[r2SCAN+rVV10] Tl2HgSnSe4 (space group I-42m), (100) surface, ending in 2 Se over Tl2HgSn, from the bulk band edges: surface ionization energy = 5.34 eV
[r2SCAN] Pt12InSn3 (space group P4/mmm): volume-specific absorption cross-section σ_abs/V of a small sphere in H₂O (400–700 nm) = 10 μm²/μm³, volume-specific absorption cross-section σ_abs/V of a small sphere in H₂O (700–1350 nm) = 2.1 μm²/μm³
[r2SCAN with HSE06 band edges] a-Al2O3 covered by Sn3Nb (remark: a learned potential made the glass; doubtful): p-SBH = 4.11 eV
[r2SCAN+rVV10] KSnSb (space group P63mc), at 300 K: ω at 50% κ_ph accumulation (100 nm grains) = 39 cm-1, ω at 90% κ_ph accumulation (100 nm grains) = 66 cm-1
[r2SCAN] rhombohedral Cs2NaAlH6 (space group #166): energy above the convex hull = 0.0 meV atom⁻¹, cohesive energy = 2.34 eV per atom, D_calc = 3.29 g/cm^3
[HISS] orthorhombic Zr3N2 (space group #71): DOS within ~0.2 eV of E_F = 0.324 states/eV per atom
[r2SCAN shifted to the HSE06 gap] rhombohedral Ca3LaRhO6 (space group #167): photon energy at which the direct absorption coefficient reaches 1 μm⁻¹ = 3.94 eV, calculated absorption onset relative to the band gap = 0.14 eV, photon energy at which the direct absorption coefficient reaches 10 μm⁻¹ = 4.27 eV, coefficient of direct absorption for 589 nm light = 0.00 per μm, ideal solar cell efficiency for a 0.5 μm thick absorber with direct absorption only = 0.1 %
[r2SCAN] In3PAsSb (space group Cm): frequency of the lowest Γ-point optical mode (negative values denote imaginary frequencies) = 47.40 cm-1, orientation-averaged phonon thermal conductivity at room temperature = 14.64 W/m·K, κ_l,avg (300 K, no isotope scattering) = 14.69 W/m·K
[HSE06] Si2N2O (space group Cmc21), Al on Si's site next to a vacancy of N (remark: Al_Si–v_N(+2) can rearrange into a lower defect; Al_Si–v_N can rearrange into a lower defect; v_N(+3) can rearrange into a lower defect; v_N can rearrange into a lower defect): pair binding energy (Al_Si (q = -1) + V_N (q = +3) → (Al_Si-V_N) (q = +2), positive means attraction) = 2.83 eV
[r2SCAN+rVV10] triclinic C30H22Br8Cd2N4O12 (space group #2): splitting of the top two valence bands = 0.00 eV
[r2SCAN] tetragonal BaPtSi3 (space group #107): frequency of the lowest Γ-point optical mode (negative values denote imaginary frequencies) = 117.3 cm-1
[r2SCAN] NaPbPdF6 (space group P42nm): saturation magnetisation μ_0M_s = 0.082 T
[r2SCAN] monoclinic NaMgBO3 (space group #12): D_calc = 2.97 g/cm^3, cohesive energy = 5.54 eV per atom
[r2SCAN+rVV10] β-Mg2V2O7(001)/cubic PbSe(110) junction: W_sep = 0.36 J m⁻², shortest distance across the interface = 2.62 Å, interface dipole Δ = 0.08 eV
[SCAN+rVV10] rhombohedral Lu3InS6 (space group #146): ΔH_f = -1.92 eV per atom
[r2SCAN] cubic HfMnRhGe (space group #216): D_calc = 11.78 g/cm^3, avg. NN distance r_NN = 2.655 Å, unit-cell edge length a = 6.132 Å, average Hf-site bond length (8 nearest neighbors) = 2.655 Å
[r2SCAN+U] monoclinic NiAl2O5 (space group #12): ΔH_f = -2.34 eV per atom
[r2SCAN+rVV10] cubic ZnSe2(100)/cubic BaSnO3(100) junction: W_sep = 0.647 J m⁻², shortest distance across the interface = 1.95 Å, interface dipole Δ = 0.408 eV
[r2SCAN] Ta4TiTl3 (space group Cmmm) (remark: doubtful: it includes the strain energy of another functional's geometry): ΔH_f = 0.36 eV per atom
[PBEsol] monoclinic TiWCo2Si4 (space group #10): average volume per atom = 12.8 Å³ per atom
[r2SCAN+D3(BJ)] rhombohedral BiSb3Se3 (space group #166): ΔH_f = -0.24 eV per atom
[r2SCAN] cubic CuSb2S4 (space group #227): quadrupole asymmetry parameter for sulfur = 0.00, magnitude of e²qQ/h at the S site = 7.94 MHz, highest pure quadrupole resonance frequency of sulfur = 3.97 MHz
[HSE06] Ge, pair made of a substitutional C atom and a H interstitial: total magnetic moment in charge state 0 = 1 Bohr magnetons, total magnetic moment in charge state -1 = 0 Bohr magnetons
[PET-MAD-S 1.6 (machine-learned potential)] monoclinic BaTeI (space group #12), neutral Ba vacancy, 30 atoms per supercell, pure elements as reference: defect formation energy = 5.68 eV
[r2SCAN] tetragonal Zr4SiTe2 (space group #140): ΔH_f = -0.93 eV per atom
[r2SCAN] monoclinic La2Cu2O5 (space group #12): mean-field ordering temperature = 411 K, asymptotic Curie temperature = -314 K, magnon energy bandwidth = 353 meV, highest magnon speed = 210 km/s
[r2SCAN] tetragonal MgHf2Co2 (space group #127): DOS at E_F with SOC = 0.81 per eV per atom, cohesive energy with SOC = 4.77 eV per atom
[r2SCAN with HSE06 band edges] MgGa2SiAs4 (space group I-42m), Sn on Ga's site: donor level (+1/0) above E_v = 1.54 eV, donor level (+1/0) below E_c = 0.01 eV
[HSE06] trigonal CsIn(SO4)2 (space group #147): calculated energy gap = 6.27 eV
[r2SCAN+rVV10] orthorhombic Sr2SnS3 (space group #71) (remark: has imaginary modes): most negative vibrational frequency of the lattice = -134 cm-1, largest phonon frequency in the Brillouin zone = 285 cm-1, ω_LO,max at Γ = 285 cm-1
[r2SCAN+rVV10 shifted to the HSE06 gap] Na2CaOsCl8 (space group P2/m): calculated absorption onset relative to the band gap = 0.09 eV, photon energy at which the direct absorption coefficient reaches 10 μm⁻¹ = 2.48 eV, coefficient of direct absorption for 589 nm light = 0.00 per μm, ideal solar cell efficiency for a 0.5 μm thick absorber with direct absorption only = 10.7 %
[rVV10] ZrHf2S2Se4 (space group P-3m1): average volume per atom = 24.8 Å³ per atom